orthorhombic Rb3WF8 [Cmc2_1, no. 36] by r2SCAN+U => W local moment 0.48 μB